Computed values

trigonal CrZrAs2 (space group P-3m1); r2SCAN; reflectivity at 450 nm: 44 %; reflectivity at 550 nm: 39 %; reflectivity at 633 nm: 43 %; reflectivity at 650 nm: 46 %
monoclinic SnCdAsSb (space group Cc); PBEsol (remark: without LO-TO splitting); highest-frequency Γ mode without LO–TO splitting: 214 cm-1
hexagonal Al5C3N (space group P6_3mc); r2SCAN; frequency of the highest polar LO mode: 898 cm-1
tetragonal PdLi2H4 (space group I4/mmm); HSE06; calculated band gap: 2.38 eV